Simulation summary

Within r2SCAN, FeCoAs (No. 189) is found to have a spin polarisation of the current of 0.0 %, a lowest plasma frequency of any direction of 0.89 eV, a highest plasma frequency of any direction of 1.19 eV, a resistivity times mean free path of 70.8 10⁻¹⁶ Ω m², a resistivity times mean free path, along the best axis of 61.2 10⁻¹⁶ Ω m² and a resistivity times mean free path, along the worst axis of 102.6 10⁻¹⁶ Ω m².